DFT results

With Stillinger-Weber (force field), we obtain for Hg2SSe in P-4m2, No. 115 (1 + 1 superlattice) a volume of 26.6 Å³ per atom.
Calculations on InGaAl2O6 (indium gallium aluminum oxide) in R3m, No. 160 with AM05 yield a volume of 10.4 Å³ per atom.
With HSE06+SOC, we obtain for hole transport in Na3Ir(NO2)6 (sodium hexanitroiridate(III)) in R-3m, No. 166 a highest power factor over relaxation time (300 K) of 16 ×10¹⁰ W/(m K² s), a highest power factor over relaxation time (600 K) of 21 ×10¹⁰ W/(m K² s) and a highest power factor over relaxation time (900 K) of 22 ×10¹⁰ W/(m K² s).
Calculations on Tl2PrYSe4 in P2/m with r²SCAN+rVV10 (remark: 4f levels left out) yield a computed band gap of 1.29 eV.
With r²SCAN with HSE06 band edges, we obtain for a titanium phosphide contact on zinc oxide (10-10) (remark: this method failed its lab check) an electron barrier of 0.06 eV and a hole barrier of 2.44 eV.
Calculations on a dilute Ni solute in CaPdIn in Pnma with r²SCAN (remark: it replaces Pd) yield a heat of solution at saturation of 0.15 eV and a change of volume of -4.9 Å³ per solute atom.
With r²SCAN, we obtain for Sr2RhN2 in I4/mmm a volume of 19.0 Å³ per atom.
Calculations on the (100) surface of Gd2Au2Sn in P4/mbm (3.9 Å film) with WC (remark: doubtful) yield a density of states within about 0.2 eV of the Fermi level of 1.240 states/eV per atom.
Calculations on Pb3S2Se in Immm, No. 71 with GGA-PBEsol yield a lowest optical phonon at the zone centre (negative if imaginary) of 31.85 cm⁻¹, a mean lattice thermal conductivity at 300 K of 1.323 W/(m K) and a mean lattice thermal conductivity at 300 K with a single isotope of each element of 1.326 W/(m K).
Calculations on molybdenum trioxide-II in P21/m, No. 11 with r²SCAN+rVV10 yield a formation energy of -2.07 eV per atom. As measured, MoO3 (Pnma) has a formation enthalpy of -756.1 kJ/mol (298 K).
Calculations on K2HgSnS4 in C2 with r²SCAN+rVV10 shifted to the HSE06 gap yield a refractive index at long wavelengths of 2.21, an electronic permittivity of 4.89, a refractive index at 589 nm of 2.33, a birefringence at long wavelengths of 0.246, a birefringence at 589 nm of 0.268 and a Abbe number of 13.
With r²SCAN+rVV10 with HSE06 band edges, we obtain for a PtTe contact to 1L titanium trisulfide (remark: this method failed a lab check: a barrier's change between two contacts, against spectra) an electron barrier of 0.353 eV and a hole barrier of 0.762 eV.
Calculations on melt-quenched amorphous Hf–Al–Si–O (15.5 at.% Hf, 11.3 at.% Al, 8.5 at.% Si and 64.8 at.% O) with r²SCAN+rVV10 (remark: a learned potential made the glass) yield a density of 5.792 g/cm³, a Young's modulus of 115.052 GPa, a mean coordination of the cations of 5.118, a mean bond length of 1.929 Å and a formation energy of -3.345 eV/atom.
Calculations on Ba4CaS5 in R-3m with r²SCAN+rVV10 and r²SCAN yield a mean longitudinal polar phonon of 34 meV.
Calculations on Mn2WSi (manganese tungsten silicide) in Fm-3m, No. 225 with r²SCAN yield a states at the Fermi level of 0.25 per eV per atom.
Calculations on SrPt2SnSi (strontium platinum tin silicide) in P4/nmm, No. 129 with r²SCAN yield a density of 10.1 g/cm³.
With r²SCAN, we obtain for Sr4Pd5P5 (strontium palladium phosphide) in Cmcm, No. 63 a mean interband ε2 from 800 to 2500 nm of 18.
Calculations on NiZn intermetallic in C2/m, No. 12 with r²SCAN yield a field gradient Vzz (Ni) of 1.82 ×10²¹ V/m², a field gradient's asymmetry (Ni) of 0.15, a quadrupole coupling size (Ni) of 7.13 MHz, a highest NQR line (Ni) of 3.58 MHz, a field gradient Vzz (Zn) of -3.22 ×10²¹ V/m² and a field gradient's asymmetry (Zn) of 0.10.
Calculations on Ba3Sn3N4 (barium tin nitride) in P-1, No. 2 with r²SCAN yield a formation energy of -0.57 eV per atom.
With r²SCAN+rVV10, we obtain for aluminum(110) (Fm-3m) on a PtTe(0001) (R-3m) substrate, lattice match 2 a work of separation of 0.849 J/m², a shortest distance across of 2.68 Å and a contact potential of -0.678 eV.
Calculations on the (110) surface of Al2CO in I-42d (6.2 Å film) with GAM yield a surface energy of 1.40 J/m².
With r²SCAN+rVV10, we obtain for Pnma SrZnO2(101) on P63/mmc InGaO3(10-12), fit 3 a work of separation of 1.50 J/m², a shortest distance across of 2.06 Å and an interface dipole of -2.37 eV.
With r²SCAN, we obtain for a dilute Si solute in Ti4C3N in Pm-3m (remark: it replaces Ti) a heat of solution at saturation of 2.88 eV and a change of volume of -3.1 Å³ per solute atom.
With GGA-PBEsol, we obtain for Cs2CaMnBr6 (cesium calcium manganese bromide) in P-3m1, No. 164 an elastic constant C44 of 1.22 GPa, a largest spin moment on one atom of 4.462 μB and a Poisson's ratio (Hill average) of 0.328.